At the DFT (r2SCAN) level, La2GaSi5 (space group Amm2) shows a unit cell volume of 324.2 Å³, a number of atoms in the cell of 16 and a volume per atom of 20.26 Å³.
According to PET-OMat-S (machine-learned potential), AlGaScN3 (space group #156) has a unit cell volume (Z = 1) of 74.06 Å³ and a volume per atom of 12.34 Å³.
According to DFT (LDA), Mg2ScGe (space group P4/mmm) has a unit cell volume of 74.52 Å³, a number of formula units Z of 1 and a volume per atom of 18.63 Å³.
At the DFT-PBEsol level, ordered CsGaBr0.5Cl2.5 (space group #1) shows a unit cell volume of 344.9 Å³ and a number of atoms in the cell of 10.
At the DFT (r2SCAN) level, Pt2RhSc (space group #12) shows a unit cell volume (Z = 2) of 123.1 Å³ and a volume per atom of 15.39 Å³.
According to DFT (r2SCAN), MoY2N3 (space group #62) has a unit cell volume (Z = 4) of 308.2 Å³ and a volume per atom of 12.84 Å³.
At the DFT (r2SCAN) level, NaCl-type indium(III) arsenide shows a unit cell volume of 183.6 Å³ and a number of atoms in the cell of 8.
According to DFT (r2SCAN), Al2CuPd (space group #123) has a unit cell volume (Z = 1) of 54.20 Å³.
According to r²SCAN+rVV10, PbThSb (space group #129) has a unit cell volume of 180.7 Å³ and a number of atoms in the cell of 6.
At the PET-OMAD-S (machine-learned potential) level, Al4P3As (space group #160) shows a unit cell volume (hexagonal axes) of 505.0 Å³ and a number of formula units Z of 3.
At the r²SCAN+D3(BJ) level, 3R-NbSe2 (space group R3m) shows a unit cell volume (hexagonal axes, 9 atoms) of 198.3 Å³.
According to r²SCAN+rVV10, C10H12N6O4S2 (space group #2) has a unit cell volume (Z = 2) of 681.4 Å³.
At the DFT (r2SCAN) level, D023-ZrGa3 (space group I4/mmm) shows a unit cell volume (Z = 4) of 272.5 Å³ and a volume per atom of 17.03 Å³.
At the DFT (r2SCAN) level, Sr4Ba2C9 (space group #12) shows a unit cell volume of 558.0 Å³ and a number of formula units Z of 2.
According to HSE12s, Au6TaSb (space group #123) has a unit cell volume (Z = 1) of 148.7 Å³.
According to DFT (LDA), TiRuIrIn (space group F-43m) has a unit cell volume (16 atoms) of 238.2 Å³ and a volume per atom of 14.89 Å³.
According to BLYP, sigma-phase AlTa2 has a unit cell volume (30 atoms) of 531.0 Å³.
At the DFT (LDA) level, Ga2PtRhTi2 (space group #187) shows a unit cell volume (6 atoms) of 85.10 Å³.
According to optB88-vdW, ordered InP0.5As0.5 (space group #115) has a unit cell volume (4 atoms) of 113.2 Å³ and a volume per atom of 28.31 Å³.
According to DFT-PBEsol, TaVO4 (space group #115) has a unit cell volume of 58.74 Å³ and a number of formula units Z of 1.
According to MS-PBEl, In2CuAuTe4 (space group #42) has a unit cell volume (Z = 4) of 1014 Å³.
According to DFT (r2SCAN), Rh3VAs4 (space group Pm) has a unit cell volume (Z = 1) of 125.5 Å³ and a volume per atom of 15.68 Å³.
At the DFT-PBEsol level, CaMg5Se6 (space group C2/m) shows a unit cell volume of 506.5 Å³ and a number of atoms in the cell of 24.
According to PET-MAD-S 1.6+D3(BJ) (machine-learned potential), Hg3BeS2Se2 (space group #160) has a unit cell volume (hexagonal axes) of 580.0 Å³ and a number of formula units Z of 3.
According to DFT (r2SCAN), TaMo8Fe (space group P4mm) has a unit cell volume of 155.1 Å³ and a number of formula units Z of 1.
According to PBE+U, Ca2CoAlO5 (space group Ima2) has a unit cell volume (36 atoms) of 434.5 Å³ and a volume per atom of 12.07 Å³.
According to DFT-PBEsol, ordered Ga0.75Al0.25P0.25As0.75 (space group #25) has a unit cell volume of 176.8 Å³, a number of atoms in the cell of 8 and a volume per atom of 22.09 Å³.
At the SevenNet-0 (machine-learned potential) level, AuCuO2 (space group #166) shows a unit cell volume (hexagonal axes, Z = 3) of 168.3 Å³ and a volume per atom of 14.02 Å³.
At the DFT (r2SCAN) level, BaTlSn (space group P63/mmc) shows a unit cell volume of 428.6 Å³ and a number of formula units Z of 4.
At the DFT-PBEsol level, AlCuV2 (space group #156) shows a unit cell volume (4 atoms) of 53.09 Å³.
According to DFT (r2SCAN), Y8P3S4 (space group C2/m) has a unit cell volume (30 atoms) of 689.4 Å³.
At the MACE-MPA-0 (machine-learned potential) level, Cd2Rb2OS2 (space group #2) shows a unit cell volume (7 atoms) of 184.3 Å³.